DFT-HSE06 run on 9R-zinc sulphide (No. 160) finished: conduction-band effective mass = 0.20 m0; vs lab value: ZnS (phase not stated): electron mass 0.28 m_e (at Γ)
DFT-r2SCAN run on Li3Sc3TcO8 (No. 166) finished: conduction-band effective mass = 2.30 m0